## Rh7Al (Fm-3m)
PBEsol+DMFT results
electronic heat capacity coefficient γ: 22.536 mJ/(mol K²)